Calculated properties

Crystal  Symmetry  Method  Result
monoclinic Cu6Sn5  -  r2SCAN  volume of the unit cell (44 atoms) 777.0 Å³
Li3Ag  Fm-3m, no. 225  PET-OMAD-S (machine-learned potential)  unit cell volume (16 atoms) 259.9 Å³